Formula; Space group; System; Theory; Work function [eV]
ZrNbC2(10-11); R-3m, rhombohedral; terminated by C over Nb; r²SCAN; 5.41